First-principles data

Crystal	Space group	System	Functional	Remark	Mobility of electrons in the cell [cm²/(V s)]	Mobility of holes in the cell [cm²/(V s)]
cesium lanthanum cadmium telluride CsLaCdTe3	Cmcm, orthorhombic	-	AMSET (on r2SCAN's bands)	-	17.4	9.2
ordered CdTe0.8S0.2	R3m, rhombohedral	-	AMSET (on r2SCAN's bands)	-	390.1	122.0
potassium copper phosphide K2CuP	Cmcm, orthorhombic	light: 638, lifetime: 1, gap: HSE06, bands: semilocal, shift: -0.2	AMSET (on r2SCAN's bands)	with an input set by hand	31.0	1.5